First-principles data

formula; symmetry; method; result
CaCu2Si2; I4/mmm; r2SCAN; unit cell volume (10 atoms) 160.0 Å³
Hf2ZrS4Te2; P3m1; optB88-vdW; "cell volume (Z = 1) 225.5 Å³; volume per atom 25.06 Å³"